Calculated properties

Li3Sc(BO3)2 in P2_1/c by r2SCAN meta-GGA → quadrupole coupling size (B) 2.71 MHz, highest NQR line (B) 1.36 MHz
CaCuAs2 in Cmcm by r2SCAN meta-GGA → reflectance (450 nm) 38 %, reflectance (550 nm) 43 %, reflectance (633 nm) 51 %, reflectance (650 nm) 52 %
a-(B2O3)0.287(SiO2)0.529(P2O5)0.184 by r2SCAN with HSE06's shift (remark: a learned potential made the glass) → calculated Tauc gap 7.754 eV, refractive index at 633 nm 1.496
BiRuO4 in C2/c by r2SCAN meta-GGA → rms displacement along one axis at 298 K (Bi) 0.086 Å, rms displacement along one axis at 298 K (Ru) 0.058 Å, rms displacement along one axis at 298 K (O) 0.085 Å
LaY2Co2B2O3 in I4/mmm, +0.5% biaxial strain in the (001) plane by rMS-RPBEl → density of states within about 0.2 eV of the Fermi level 0.292 states/eV per atom
Mg3Sn in P63/mmc by r2SCAN meta-GGA → highest phonon frequency 260 cm-1, mean phonon frequency 156 cm-1, Debye temperature of the mean phonon frequency 298 K, widest phonon gap 0 cm-1, zero point energy 28.9 meV/atom, isochoric specific heat at 298 K 0.494 J/(g K)
Sr2Pt4In3 in Cmce by r2SCAN meta-GGA → interband ε2 (0.5 eV) 84, interband ε2 (0.75 eV) 62, interband ε2 (1 eV) 44, interband ε2 (1.25 eV) 30, interband ε2 (1.5 eV) 20, interband ε2 (2 eV) 12
La9Mg5Ni4 in P4/mmm by r2SCAN meta-GGA → mean Bader charge (La) 0.89 e, mean Bader charge (Mg) -0.26 e, mean Bader charge (Ni) -1.69 e
ReO3-type FeF3 in Pm-3m by r2SCAN+U → bulk over shear modulus 2.19, longitudinal sound speed 7.51 km/s, transverse sound speed 4.00 km/s, mean sound speed 4.47 km/s, Debye temperature 548 K, minimum lattice thermal conductivity 1.5 W/(m K)
LiRh2Zn3 in Cmmm by r2SCAN meta-GGA → volume 13 Å³ per atom
YMgCo in Cmcm by r2SCAN meta-GGA → elastic constant (C11) 78.1 GPa, elastic constant (C12) 43.4 GPa, elastic constant (C13) 49.6 GPa, elastic constant (C22) 70.3 GPa, elastic constant (C23) 29.3 GPa, elastic constant (C33) 93.2 GPa
Na2PdSe2 in Cmc21 by r2SCAN meta-GGA → spontaneous polarisation 7.1 μC/cm², switching barrier upper bound 4.5 meV/atom, polar well depth upper bound 4.5 meV/atom, ideal switching field upper bound 7.2 MV/cm, non-polar reference's energy above the crystal 4.5 meV/atom
Sr4TeS3 in R-3m by r2SCAN+rVV10 → formation energy -2.3 eV per atom
Hf3ZrSe6Te2 in Cm, two-dimensional crystal, 1 layer by HSE06+D3 → cleavage energy 0.2 J/m²
a-Sn12Ge25Te63 by r2SCAN+rVV10 (remark: a learned potential made the glass) → harmonic heat capacity (100 K) 0.180 J/(g K), harmonic heat capacity (150 K) 0.200 J/(g K), harmonic heat capacity (200 K) 0.209 J/(g K), harmonic heat capacity (250 K) 0.213 J/(g K), harmonic heat capacity (300 K) 0.215 J/(g K), harmonic heat capacity (400 K) 0.218 J/(g K)
La2NiAl7 in I41md by r2SCAN meta-GGA → plasma frequency 3.13 eV, rms Fermi velocity 6.01 ×10⁵ m/s, resistivity times mean free path 33.2 ×10⁻¹⁶ Ω m², lowest plasma frequency 2.67 eV, highest plasma frequency 3.34 eV, resistivity times mean free path along best axis 30.6 ×10⁻¹⁶ Ω m²
CoPtNi2(110) surface in P4mm, 7.4 Å film by optB88-vdW → magnetic moment 0.9 μB per atom
La6Al2SiS14 in P3 by r2SCAN meta-GGA → gap slope with pressure -30.0 meV/GPa, calculated gap slope with log volume 1.85 eV, calculated least direct gap slope with log volume 0.78 eV, hydrostatic bulk modulus 61.8 GPa
Ca2Ti6O11N2 in Cm by r2SCAN shifted to the HSE06 gap → refractive index at long wavelengths 2.26, electronic permittivity 5.09, refractive index at 589 nm 2.35, birefringence at long wavelengths 0.178, birefringence at 589 nm 0.207, Abbe number 19
Ti2Mo2Rh in I4/mmm by r2SCAN meta-GGA → mean interband ε2 from 800 to 2500 nm 50
Rb2SnAsH in P2_1/m by r2SCAN+rVV10 → field gradient Vzz (Sn) -18.1 ×10²¹ V/m², field gradient's asymmetry (Sn) 0.16, field gradient Vzz (As) -20.9 ×10²¹ V/m², field gradient's asymmetry (As) 0.42, quadrupole coupling size (As) 157 MHz, highest NQR line (As) 80.9 MHz
K2PuSbS4 in P2/m by r2SCAN+rVV10 → formation energy -1.4 eV per atom
Ba2CrMoO6 in I4/mmm by r2SCAN+U → bulk modulus 169 GPa
Ba2CrCl6 in P2_1/c by r2SCAN+U+rVV10 → magnetic moment 0.4 μB per atom
CsV3O(PO4)(P2O7)2 in Cm by r2SCAN+U → electron effective mass 6.20 electron masses
Y8RuPd2 in C2/m by r2SCAN meta-GGA → Curie Weiss temperature 29 K
ML BiOBr/In (101) by r2SCAN+rVV10 → unrelaxed work of separation 0.301 J/m², spacing 3.403 Å, work function of the contact 3.937 eV, change of vacuum level on adding the sheet 0.477 eV
K2BePo2 in Ibam by r2SCAN+rVV10 → electron effective mass 0.18 electron masses
CsGeH3 in R3m by r2SCAN meta-GGA → lowest optical phonon at the zone centre (negative if imaginary) 46.06 cm⁻¹
MoNi4Pt5 in P4/mmm by r2SCAN meta-GGA → magnetic moment 0.0 μB per atom
CaIn2S4 in Cccm, missing In atom (v_In) by r2SCAN with HSE06 band edges → transition level above valence band (-1/-2) 1.52 eV, transition level below conduction band (-1/-2) 1.58 eV, transition level above valence band (-2/-3) 1.72 eV, transition level below conduction band (-2/-3) 1.39 eV
La2FeRhO6 in P2_1/c, start: r²SCAN by DFT (r2SCAN) → band gap of the r2SCAN run from which G0W0 starts 1.15 eV